DFT-r2SCAN gives CsLiPt (No. 129) a cell volume (Z = 2) of 162.2 Å³ and a volume per atom of 27.04 Å³.

DFT (LDA) predicts that Na2CsScF6 (I4/m) has a cell volume of 343.4 Å³ and a number of formula units Z of 2.

DFT-PBE gives NaGaSe2 (No. 122) a cell volume (16 atoms) of 441.8 Å³.

DFT-r2SCAN predicts that Cs2Rb2K4PdPt3Te8 (No. 1) has a cell volume of 704.1 Å³ and a number of atoms in the cell of 20.

rMS-RPBEl gives Ta4TiVN6 (No. 174) a cell volume (12 atoms) of 131.1 Å³.

MACE-MPA-0 (machine-learned potential) predicts that BaRuO2S (P4/mmm) has a cell volume (5 atoms) of 84.51 Å³ and a volume per atom of 16.90 Å³.

HSE06+D3 predicts that lead monosulfide (PbS) (No. 62) has a cell volume of 199.5 Å³, a number of atoms in the cell of 8 and a volume per atom of 24.94 Å³.

PBE+U predicts that EuPr2Se4 (No. 122) has a cell volume (28 atoms) of 748.2 Å³ and a volume per atom of 26.72 Å³.

DFT (LDA) gives Y2ZnAl (No. 123) a cell volume of 86.01 Å³ and a number of atoms in the cell of 4.

DFT-r2SCAN predicts that SnSi2N4 (No. 11) has a cell volume (Z = 2) of 172.1 Å³.

DFT-r2SCAN predicts that phase III nitrate of potash has a cell volume (hexagonal axes) of 226.6 Å³ and a number of atoms in the cell of 15.

DFT-r2SCAN predicts that ThPt2 (No. 139) has a cell volume of 252.7 Å³ and a number of formula units Z of 4.